DFT results

Formula  Space group  System  Method  Remark  Result
Li3BN2  P2_1/c  (10-2)-oriented surface  r2SCAN  -  surface energy 0.67 J/m2
Ba6Te3SeS2  C2/m  N at the Se position, growth conditions giving the lowest defect formation energy  r²SCAN+rVV10 with HSE06 band edges  -  formation energy with Fermi level at valence band top (charge +1) 1.58 eV; formation energy with Fermi level at valence band top (charge 0) 1.88 eV; formation energy with Fermi level at valence band top (charge -1) 3.19 eV
tetragonal GeO2  -  N at the O position neighboring the H interstitial  r2SCAN  N_O–H_i(+6) can rearrange into a lower defect; N_O–H_i(+6) may not be converged; N_O–H_i(+4) may not be converged; the host may rearrange around N_O–H_i(+6)  transition level above valence band (+6/+4) -0.91 eV
IrZnSr2O6  P-1  -  r²SCAN and HSE06  -  highest polar longitudinal frequency 741 cm-1
V2BiLuO8  I-4m2  -  r2SCAN  -  calculated band gap 2.93 eV
Nb12ZnIn3  Pmmm  -  r2SCAN  -  field gradient Vzz (Zn) 0.45 ×10²¹ V/m²; field gradient's asymmetry (Zn) 0.14; quadrupole coupling size (Zn) 1.32 MHz; highest NQR line (Zn) 0.394 MHz
Hf2N2S  P-3m1  Fe at the Hf position  r²SCAN with HSE06 band edges  further charges may be stable  zero phonon line (electron capture at charge 0) 1.48 eV; relaxation energy (electron capture at charge 0) 0.56 eV; mean phonon energy (electron capture at charge 0) 73 meV; lower bound on the Huang Rhys factor (electron capture at charge 0) 7.6; classical barrier to nonradiative capture (electron capture at charge 0) 0.38 eV; emission peak if radiative (electron capture at charge 0) 0.92 eV
WCr4V3  Im-3m  -  MACE-MPA-0 (machine-learned potential)  -  formation energy -0.09 eV/atom
Mg5Ca3Si8O24  P1  -  r²SCAN shifted to the HSE06 gap  -  refractive index at 589 nm (at 39° from a) 1.65; refractive index at 589 nm (at 47° from c) 1.66; refractive index at 589 nm (at 48° from c) 1.68
PtSr2Ge3  Pmm2  -  r2SCAN  -  reflectance (450 nm) 46 %; reflectance (550 nm) 44 %; reflectance (633 nm) 45 %; reflectance (650 nm) 45 %
WNb11  Immm  -1.5% [010] uniaxial strain  HSE06  -  density of states within about 0.4 eV of the Fermi level 1.092 states/eV per atom
non-crystalline tin-selenium (8 at.% Sn and 92 at.% Se)  -  -  r²SCAN+rVV10  a learned potential made the glass; this method failed its lab check; its conductivities tend to be low  Allen-Feldman thermal conductivity (600 K) 0.133 W/(m K)